DFT results

Crystal  Space group  Functional  Plasma frequency [eV]  Rms Fermi velocity [×10⁵ m/s]  Resistivity times mean free path [×10⁻¹⁶ Ω m²]  Spin polarisation of current [%]
LaCo4Sb12  Im-3  r²SCAN  1.84  2.84  45.8  100